crystal & symmetry & functional & remark & photon energy at which the direct absorption coefficient reaches 1 μm⁻¹ [eV] & theoretical onset energy in excess of the band gap Eg [eV] & photon energy at which the direct absorption coefficient reaches 10 μm⁻¹ [eV] & direct contribution to the absorption coefficient at 589 nm [per μm] & ideal PCE at 0.5 μm absorber thickness (direct transitions only) [%] \\
\hline
C5H6N10O & P-1 & r2SCAN+rVV10 shifted to the HSE06 gap & - & 3.26 & 0.01 & 3.34 & 0.00 & 2.1 \\
CoGa2TeO6 & C2/c & r2SCAN+U shifted to the HSE06 gap & - & 4.19 & 0.15 & 4.28 & 0.00 & 0.0 \\
Li3AtBr2 & Cc & r2SCAN shifted to the HSE06 gap + spin-orbit coupling & - & 4.13 & 0.07 & 5.06 & 0.00 & 0.0 \\
platinum dinitrate (Pt(NO3)2) & P21/c & r2SCAN+rVV10 shifted to the HSE06 gap & - & 3.88 & 0.29 & 4.07 & 0.00 & 0.3 \\
C10H8CdN6S2 & Cmce & r2SCAN+rVV10 shifted to the HSE06 gap & - & 3.35 & 0.20 & 5.49 & 0.00 & 1.6 \\
RbCeTa2O7 & P4/mmm & r2SCAN+U shifted to the HSE06 gap & - & 5.16 & 2.35 & 6.09 & 0.00 & 2.8 \\
NaTlCl3 & R3 & r2SCAN+rVV10 shifted to the HSE06 gap & - & 2.89 & 0.10 & 2.93 & 0.00 & 4.1 \\
LiMnInBr4 & P21/m & r2SCAN+U+rVV10 shifted to the HSE06 gap & - & 4.17 & 0.11 & 4.37 & 0.00 & 0.0 \\
RbAuS & Cmcm & r2SCAN+rVV10 shifted to the HSE06 gap & - & 3.42 & 0.55 & 3.79 & 0.00 & 1.9 \\
CsYMo2O8 & P2/c & r2SCAN shifted to the HSE06 gap & - & 5.30 & 0.28 & 5.48 & 0.00 & 0.0 \\
K3Al2H9 & P63/mmc & r2SCAN shifted to the HSE06 gap & - & 5.12 & 0.98 & 6.20 & 0.00 & 0.0 \\
Na2Ho2B2TeO10 & P21/c & r2SCAN shifted to the HSE06 gap & 4f levels left out & 5.50 & 0.47 & 5.92 & 0.00 & 0.0 \\
Rb2TlV2F7 & I4/mmm & r2SCAN+U shifted to the HSE06 gap & - & 3.57 & 0.70 & 5.92 & 0.00 & 2.5 \\
CaCrTeO6 & P-31c & r2SCAN shifted to the HSE06 gap & - & 2.87 & 0.05 & 2.92 & 0.00 & 3.6 \\
Be2As2O7 & C2/c & r2SCAN shifted to the HSE06 gap & - & 6.12 & 0.24 & 6.78 & 0.00 & 0.0 \\
RbSrNpBr6 & P-31c & r2SCAN+rVV10 shifted to the HSE06 gap & - & 5.01 & 1.22 & 5.14 & 0.00 & 0.0 \\
C4H5N3 & C2/c & r2SCAN+rVV10 shifted to the HSE06 gap & - & 3.85 & 0.16 & 3.90 & 0.00 & 0.2 \\
C2H8MnN10 & P21 & r2SCAN+rVV10 shifted to the HSE06 gap & - & 4.30 & 0.08 & 4.39 & 0.00 & 0.0 \\
Cs2Co(SO4)2·6H2O Tutton's salt & - & r2SCAN+U shifted to the HSE06 gap & - & 5.99 & 0.88 & 8.41 & 0.00 & 0.0 \\
LaSiO3F & P-62c & r2SCAN shifted to the HSE06 gap & - & 7.44 & 0.11 & 7.67 & 0.00 & 0.0 \\
C20H28N6O6 & P-1 & r2SCAN+rVV10 shifted to the HSE06 gap & - & 4.33 & 0.22 & 5.02 & 0.00 & 0.0 \\
C9H10BF4NO2 & P-1 & r2SCAN+rVV10 shifted to the HSE06 gap & - & 3.73 & 0.08 & 3.73 & 0.00 & 0.5 \\
Ta2O3(TeO3)2 & P21/c & r2SCAN shifted to the HSE06 gap & - & 4.80 & 0.10 & 4.99 & 0.00 & 0.0 \\
NaCN2H & Pbcm & r2SCAN shifted to the HSE06 gap & - & 6.56 & 1.00 & 7.05 & 0.00 & 0.0 \\
(H3O)VF6 & P-1 & r2SCAN+rVV10 shifted to the HSE06 gap & - & 5.09 & 0.06 & 5.20 & 0.00 & 0.0 \\
K2Tl3Br5 & C2/m & r2SCAN+rVV10 shifted to the HSE06 gap & - & 3.40 & 0.21 & 4.17 & 0.00 & 1.5 \\
Cs3Pm2TbSe6 & C2/m & r2SCAN+rVV10 shifted to the HSE06 gap & 4f levels left out & 3.17 & 0.62 & 3.28 & 0.00 & 2.4 \\
C8H12Br2N5ORe & P-1 & r2SCAN+rVV10 shifted to the HSE06 gap & - & 3.21 & 0.09 & 4.39 & 0.00 & 1.7 \\
C16H13N3O5 & P21 & r2SCAN+rVV10 shifted to the HSE06 gap & - & 3.10 & 0.03 & 3.48 & 0.00 & 3.3 \\
NaAgCaCl4 & Imma & r2SCAN+rVV10 shifted to the HSE06 gap & - & 5.00 & 0.07 & 6.15 & 0.00 & 0.0 \\
Sr2CuWO6 & I4/m & r2SCAN shifted to the HSE06 gap & - & 3.75 & 0.06 & 4.33 & 0.00 & 0.4 \\
CsAgZn2Cl6 & C2/c & r2SCAN+rVV10 shifted to the HSE06 gap & - & 4.94 & 0.66 & 5.98 & 0.00 & 0.0 \\